According to r2SCAN, Sr2NiNpS5 (Cmc21) has a formation energy per atom of -1.81 eV per atom.
According to r2SCAN+rVV10, CeCl2F4 (P2/m) has a formation energy per atom of -2.84 eV per atom.